We ran r2SCAN+rVV10 on AuAsSe (space group Cm) (at 600 K) and found that its median heat-carrier speed in the least thermally conductive direction is 0.77 km s⁻¹ and its median heat-carrier lifetime in the least thermally conductive direction is 12 ps. We ran r2SCAN+rVV10 on Pd2GeO6 (space group C2/m) (at 600 K) and found that its median speed of the phonons responsible for heat conduction along the easiest heat-flow direction is 4.1 km s⁻¹ and its median lifetime of heat-carrying phonons along the direction of highest thermal conductivity is 8.6 ps. We ran r2SCAN+rVV10 on 1T-PtS2 (at 600 K) and found that its median heat-carrier speed in the least thermally conductive direction is 0.77 km s⁻¹ and its median heat-carrier lifetime in the least thermally conductive direction is 27 ps. When TbBi2O4Cl (space group P4/mmm) (at 600 K) is calculated with DFT (r2SCAN), the median speed of the phonons responsible for heat conduction along the easiest heat-flow direction is 2.0 km s⁻¹ and the median lifetime of heat-carrying phonons along the direction of highest thermal conductivity is 5.7 ps.